Computed values

According to the study of a defect (r²SCAN, along one configuration coordinate), Au at the Zn position (Au_Zn) in ZnH2C4O4 in C2/c has a width of the defect's emission band at half its height, at 300 K of 0.62 eV and a defect's Huang-Rhys factor of 18.3.